Calculated properties

B2 cesium chloride
functional: GW (G0W0@r2SCAN)
calculated band gap: 8.40 eV
experiment: band gap 8.3 eV (CsCl type, mostly low-temperature values)